Calculated properties

r2SCAN+U gives Co1 O6 Pb1 Ru1 (P312, No. 149) a hull distance of 32 meV/atom, a total density of states (TDOS) at EF of 0.14 per eV per atom, a γ_band of 2.97 mJ/(mol K²), a ρ of 7.66 g/cc and a spin-orbit-corrected formation energy per atom of -1.091 eV per atom.
r2SCAN meta-GGA gives Co1 Er2 Ga8 (P4/mmm, No. 123) a hull distance of 6 meV/atom, a total density of states (TDOS) at EF of 0.32 per eV per atom, a γ_band of 8.4 mJ/(mol K²) and a ρ of 8.29 g/cc.
DFT (PBEsol) predicts that Al5 Nb1 Ti2 (I4/mmm, No. 139) has a lowest optical-branch frequency at the BZ center (negative for an imaginary mode) of 155.3 1/cm, a mean coefficient of linear thermal expansion at T = 300 K of 9.585 10⁻⁶/K, a Grüneisen parameter at 300 K of 1.521, a constant-pressure heat capacity at 300 K of 182.08 J/(mol K) and a standard entropy at 298.15 K of 190.00 J/(mol K).
r2SCAN meta-GGA predicts that Ba8 Bi6 O21 (P-1, No. 2) has a hull distance of 4 meV/atom, a cohesive energy per atom of 4.62 eV per atom, a total density of states (TDOS) at EF of 0.11 per eV per atom, a γ_band of 9.1 mJ/(mol K²), a ρ of 7.57 g/cc and a spin-orbit-corrected formation energy per atom of -1.977 eV per atom.
r2SCAN+U gives Mn1 O7 Ru1 Sr3 (I4mm, No. 107) a hull distance of 10 meV/atom, a total density of states (TDOS) at EF of 0.19 per eV per atom, a γ_band of 5.5 mJ/(mol K²) and a ρ of 5.70 g/cc.
PBEsol+DMFT predicts that Ni4 Sb1 Sn1 (P4mm, No. 99) (+3% shear deformation between [001] and [110]) has a Sommerfeld coefficient of 12.996 mJ/(mol K²).
r2SCAN+rVV10 predicts that 58Ta₂O₅-42Ga₂O₃ glass (mol%) (remark: a learned potential made the glass) has a phonon contribution to the entropy at 300 K of 2.42 k_B per atom and a ZPVE of 71.8 meV/atom.
r2SCAN+rVV10 gives amorphous C44Si36H20 at 2.317 g/cm³ (remark: a learned potential made the glass) a phonon contribution to the entropy at 300 K of 1.075 k_B per atom and a ZPVE of 139 meV/atom.
PBEsol+DMFT gives Co2 Hf2 In1 Ir2 Zn1 (P-4m2, No. 115) a Sommerfeld coefficient of 30.504 mJ/(mol K²).
r2SCAN+U gives Co3 H2 K2 O10 V2 (C2/m, No. 12) a phonon entropy at 50 K of 23 J/(mol K), a phonon entropy at 100 K of 93 J/(mol K), a phonon entropy at 200 K of 243 J/(mol K), a phonon entropy at 298 K of 367 J/(mol K), a phonon entropy at 600 K of 635 J/(mol K) and a phonon entropy at 1000 K of 855 J/(mol K).
r2SCAN meta-GGA gives Au2 Ca1 F8 (P4/mcc, No. 124) a phonon entropy at 50 K of 42 J/(mol K), a phonon entropy at 100 K of 106 J/(mol K), a phonon entropy at 200 K of 219 J/(mol K), a phonon entropy at 298 K of 304 J/(mol K), a phonon entropy at 600 K of 477 J/(mol K) and a phonon entropy at 1000 K of 613 J/(mol K).
PBEsol+DMFT predicts that Fe6 Mn5 Ni1 (Immm, No. 71) has a Sommerfeld coefficient of 92.77 mJ/(mol K²).
r2SCAN meta-GGA gives Cu1 In3 Sc2 (Pmm2, No. 25) a hull distance of 68 meV/atom, a cohesive energy per atom of 3.57 eV per atom, a total density of states (TDOS) at EF of 0.56 per eV per atom, a γ_band of 7.92 mJ/(mol K²) and a ρ of 6.59 g/cc.
r2SCAN meta-GGA predicts that HfSiS (P4/nmm) has a CV at 50 K of 10.8 J/(mol K), a CV at 100 K of 32.1 J/(mol K), a CV at 200 K of 57.0 J/(mol K), a CV at 298 K of 65.7 J/(mol K), a CV at 600 K of 72.3 J/(mol K) and a CV at 1000 K of 73.8 J/(mol K).
r2SCAN meta-GGA predicts that TiFe6Al5 (C2/m) has a hull distance of 71 meV/atom, a cohesive energy per atom of 4.44 eV per atom, a total density of states (TDOS) at EF of 0.54 per eV per atom, a γ_band of 15.1 mJ/(mol K²) and a ρ of 5.83 g/cc.
r2SCAN meta-GGA gives Ag5 Cu1 Pd2 (Pbam, No. 55) a hull distance of 40 meV/atom, a cohesive energy per atom of 3.35 eV per atom, a total density of states (TDOS) at EF of 0.31 per eV per atom, a γ_band of 5.92 mJ/(mol K²) and a ρ of 10.63 g/cc.